DFT (r2SCAN) run on La2MgZn4Si3 [P-4m2] finished: C11 = 139 GPa, C12 = 43.0 GPa, C13 = 58.0 GPa, C33 = 133 GPa, C44 = 62.0 GPa, C66 = 58.9 GPa